DFT results

Q: What does r2SCAN give for trigonal Cu2YLaSi2 (space group P-3m1)?
A: The unit cell volume is 119.9 Å³, the number of atoms in the cell is 6 and the volume per atom is 19.98 Å³.

Q: What does PET-OMat-S (machine-learned potential) give for tetragonal Ga2FeSe4 (space group P-42m) (remark: not the ground state)?
A: The unit cell volume is 173.2 Å³, the number of atoms in the cell is 7 and the volume per atom is 24.74 Å³.

Task: estimate the TPSS result for TiSi2C3 (space group P63mc).
Answer: unit cell volume (12 atoms) 135.7 Å³ and volume per atom 11.31 Å³

Task: estimate the r2SCAN+rVV10 result for rhombohedral La2TeI2 (space group R-3m).
Answer: unit cell volume (hexagonal axes, Z = 3) 578.7 Å³ and volume per atom 38.58 Å³

Q: What does EAM (force field) give for Pd2Pt2Al (space group C2/m)?
A: The unit cell volume is 148.4 Å³ and the number of atoms in the cell is 10.

Task: estimate the PET-MAD-S 1.6 (machine-learned potential) result for tetragonal Cu2RbCsF6 (space group I422).
Answer: unit cell volume 306.1 Å³, number of formula units Z 2 and volume per atom 15.30 Å³

Task: estimate the PBE result for monoclinic GaAl2In3P3As3 (space group Cm).
Answer: unit cell volume 604.0 Å³ and number of formula units Z 2

Q: What does PBEsol+D3 give for tetragonal K2SbO3F (space group I4mm)?
A: The unit cell volume (Z = 2) is 212.2 Å³ and the volume per atom is 15.16 Å³.

Task: estimate the SevenNet-0 (machine-learned potential) result for tetragonal WNi (space group P4/mmm).
Answer: unit cell volume (2 atoms) 26.87 Å³ and volume per atom 13.44 Å³

Task: estimate the PBEsol result for CuAg3Br4 (space group Pm-3m).
Answer: unit cell volume (Z = 1) 174.9 Å³ and volume per atom 21.86 Å³

Task: estimate the r2SCAN result for tetragonal Ti2CN (space group P4/mmm).
Answer: unit cell volume 39.27 Å³, number of atoms in the cell 4 and volume per atom 9.819 Å³

Q: What does EAM (force field) give for tetragonal Ni4Zr3 (space group I4/mmm) (remark: doubtful: it relaxed to a cell whose proportions differ from the given one's by over 8%)?
A: The unit cell volume (14 atoms) is 210.0 Å³ and the volume per atom is 15.00 Å³.